formula	symmetry	functional	result
InGaSSe	P3m1	rVV10	volume of the unit cell 105.2 Å³; number of atoms in the cell 4; volume per atom 26.31 Å³
Pd3Au4Sn	P4mm	r2SCAN	volume of the unit cell (8 atoms) 135.0 Å³; volume per atom 16.87 Å³